CrVAs2 in No. 26, transition: Néel / r2SCAN linear response, Monte Carlo / T_N (linear response) 656 K